r2SCAN meta-GGA gives Pt9AgSn2 (space group P4/mmm, no. 123) a ΔE_f of -0.24 eV atom⁻¹.
r2SCAN with HSE06 band edges predicts that V_O in K3Ge(OH)S3·H2O (space group P-1, no. 2) (site 2i at 0.46 0.51 0.21, in equilibrium with the phases into which the crystal would decompose) (remark: further charges may be stable) has a formation energy ΔE_f with the Fermi level at the center of the bandgap of 1.24 eV.
r2SCAN meta-GGA gives MoRu3Si4 (space group R3, no. 146) a ΔE_f of -0.54 eV atom⁻¹.
r2SCAN meta-GGA predicts that Y6Ag2Ge (space group P-62m, no. 189) has a Ge 4p PDOS per atom integrated over occupied states of 3.3 and a germanium 4p band centre (filled states only, Fermi level at zero) of -2.28 eV.
r2SCAN with HSE06 band edges predicts that H_i in Ti2SnO6 (space group P-31m, no. 162) (in the growth that favours it most) has a charge-state +1 formation energy (E_F at the VB maximum) of -2.58 eV and a charge-state 0 formation energy (E_F at the VB maximum) of 0.89 eV.
Slack's formula on r2SCAN+U's elastic constants gives K4Fe(P3O9)2·4H2O (space group P-1, no. 2) a phonon thermal conductivity at room temperature (Slack model) of 0.5 W/m-K.
r2SCAN meta-GGA gives the (11-20) surface of NiCuAl2 (space group R3m) (4.1 Å film) an average DOS within approximately ±0.2 eV of the Fermi level of 0.680 states/eV per atom.
DFT-LDA predicts that TiCuB (space group R-3m, no. 166) (remark: doubtful: it includes the strain energy of another functional's geometry) has a relative energy vs. the P-3m1 polymorph of 15.72 meV/atom.
r2SCAN meta-GGA predicts that amorphous Ni44Ti27Al19P10 (remark: a learned potential made the glass; some cells are partly ordered) has a Kubo–Greenwood electrical resistivity at room temperature of 200 uOhm cm.
r2SCAN meta-GGA predicts that MgZrAgIn (space group Pmmm) has a Zr 4d projected DOS at the Fermi level (states/eV per Zr atom) of 1.42, an Ag 4d projected DOS at the Fermi level (states/eV per Ag atom) of 0.094, an In 5s projected DOS at the Fermi level (states/eV per In atom) of 0.011 and an In 5p projected DOS at the Fermi level (states/eV per In atom) of 0.31.
r2SCAN meta-GGA gives V_Ga[0] in CuAu-type InGaP2 (Ga-rich) a defect formation energy (no ionic relaxation) of 4.95 eV.
r2SCAN meta-GGA predicts that RbKCdPb (space group Ama2, no. 40) has a ΔE_f of -0.27 eV atom⁻¹.
r2SCAN meta-GGA gives BiCu3S4 (space group I-42m, no. 121) (remark: metallic, and in good metals electrons carry most of the heat) a Pugh's ductility index (B/G) of 3.89, a longitudinal sound velocity of 4.30 km/s, a transverse sound velocity of 1.88 km/s, a Debye sound velocity v_D of 2.12 km/s, a Debye characteristic temperature of 232 K and a lower limit of lattice thermal conductivity of 0.60 W/m-K.
r2SCAN+rVV10 predicts that NbRu(111) (P4/mmm) grown on InF3(01-12) (R-3c), coincidence cell 2 has a minimum atom–atom distance between film and substrate of 2.11 Å and an interface dipole barrier of -1.71 eV.
r2SCAN+rVV10 gives Cd2GeI6 (space group R-3m, no. 166) a mean Cd Bader volume of 18.5 Å^3, a mean Ge Bader volume of 19.3 Å^3 and a mean I Bader volume of 44.2 Å^3.
mTASK predicts that B3As2N (space group Cmc2_1, no. 36) has a calculated band gap of 2.25 eV.